Computed values

r²SCAN+rVV10 gives HgGe2S4 (space group I4/m) a me* of 0.49 mₑ.
HSE06 predicts that a vacancy on the Si sublattice neighboring a vacancy on the Si sublattice in zinc-blende GeSi (space group F-43m, cubic) (an ordered alloy) (remark: v_Si–v_Si(0) can rearrange into a lower defect; v_Si–v_Si can rearrange into a lower defect; another spin is within 0.1 eV) has a μ_spin(q = 0) of 0 μ_B.
r²SCAN predicts that an excess electron self-trapped as a small polaron in baddeleyite-type NNbO (space group P21/c, monoclinic) (remark: no self-trapped carrier was found) has a self-trapping energy of 0.00 eV.
r²SCAN gives cubic F8K3Th (space group Pm-3m, cubic) a total spin moment M_spin with spin–orbit coupling (SOC) of 0.99 μB per formula unit.
r²SCAN predicts that Sr5PtIn2 (space group Pbam) has an In local moment of 0.11 μ_B.
r²SCAN predicts that trigonal BaMgO8Si2Sr2 (space group P-3m1, trigonal) has a ΔHf of -3.27 eV per atom.
r²SCAN+rVV10 gives SrVO3(110) with a Sn(100) overlayer an interface separation energy of 0.66 J/m², a W_adh (upper limit 2 × metal surface energy) of 0.66 J/m², a θc of 84 ° and an interfacial spacing d of 2.03 Å.
PBEsol+DMFT at 600 K with a fixed double counting, paramagnetic gives orthorhombic NiSiV (space group Pnma, orthorhombic) an Eg (DMFT, paramagnetic) of 0.0 eV, a DMFT mass renormalization of 1.45, a Sommerfeld coefficient γ per formula unit from DMFT of 8.7 mJ/(mol K²), a maximum root-mean-square z component of the instantaneous local moment in DMFT of 1.98 μ_B and a maximum persistent local magnetic moment along one axis in the paramagnetic state (DMFT) of 0.48 μ_B.